{"compound": "MgMnS2", "space_group": "R3m", "method": "LDA", "remark": "not the ground state", "unit-cell volume (hexagonal axes) [Å³]": 256.6, "number of atoms in the cell": 12, "volume per atom [Å³]": 21.38}
{"compound": "LiGaTe2", "space_group": "P3m1", "method": "rVV10", "volume of the unit cell (Z = 2) [Å³]": 215.9, "volume per atom [Å³]": 26.98}
{"compound": "Li29MgZnO(CN2)15(NH2)", "space_group": "P1", "method": "r2SCAN+rVV10", "volume of the unit cell (Z = 1) [Å³]": 928.0}
{"compound": "Hg2BrI", "space_group": "P4_2cm", "method": "r2SCAN+D3(BJ)", "cell volume V [Å³]": 263.0, "number of formula units Z": 2}
{"compound": "ReCoOsIr5", "space_group": "P4/nmm", "method": "r2SCAN", "volume of the unit cell (Z = 2) [Å³]": 222.6}
{"compound": "V2MoGe", "space_group": "Ama2", "method": "r2SCAN", "unit cell volume [Å³]": 221.8, "number of atoms in the cell": 16}
{"compound": "La3Pd2CuIn3", "space_group": "P-62m", "method": "PBEsol", "unit cell volume (9 atoms) [Å³]": 207.1}
{"compound": "TiNb3Al2C2", "space_group": "P3m1", "method": "r2SCAN", "volume of the conventional unit cell [Å³]": 115.0, "number of atoms in the cell": 8}